Within DFT-PBEsol, ilmenite sodium niobium oxide is found to have a unit cell volume (hexagonal axes) of 384.0 Å³, a number of atoms in the cell of 30 and a volume per atom of 12.80 Å³.

Within DFT (r2SCAN), Cs5Au4At (I4/m, #87) is found to have a unit cell volume (20 atoms) of 1028 Å³.